{"formula": "Cd3Se4Zn", "sg": "#160", "xc": "BEEF-vdW", "unit cell volume (hexagonal axes) [Å³]": 693.7, "number of atoms in the cell": 24}
{"formula": "BaCoLa2", "sg": "#164", "xc": "r2SCAN", "unit-cell volume (4 atoms) [Å³]": 147.9}